DFT results

HSE06 with r2SCAN's spin-orbit shift run on WSi2N4/PbFI van der Waals heterostructure finished: computed Eg(PbFI) = 2.77 eV, computed Eg(WSi2N4) = 2.73 eV
HSE06 with r2SCAN's spin-orbit shift run on WSi2N4/HfSSe van der Waals heterostructure finished: computed Eg(HfSSe) = 1.41 eV, computed Eg(WSi2N4) = 2.73 eV